According to DFT (r2SCAN), MgTiN2 in Fd-3m has a cell volume V (Z = 16) of 624.6 Å³.